MACE-MPA-0 (machine-learned potential) predicts that NaNO₂ (sodium nitrite) in Imm2, #44 has a cell volume V (Z = 2) of 112.3 Å³ and a volume per atom of 14.04 Å³.
rev-vdW-DF2 predicts that In3Se2S in P3m1 has a cell volume V (12 atoms) of 344.8 Å³ and a volume per atom of 28.73 Å³.
PET-OMAD-S (machine-learned potential) gives MgZnSe₂ in P4/mmm, #123 a cell volume V of 77.16 Å³ and a number of formula units Z of 1.
PBEsol predicts that Pt₄AlGa₇ in P-43m, #215 has a cell volume V of 206.7 Å³ and a number of formula units Z of 1.